We ran r2SCAN+U on Co2Na7RbO6 in C2/m and found that its bulk over shear modulus is 2.31, its longitudinal sound speed is 5.12 km/s, its transverse sound speed is 2.68 km/s, its mean sound speed is 3.00 km/s, its Debye temperature is 357 K and its minimum lattice thermal conductivity is 0.93 W/(m K).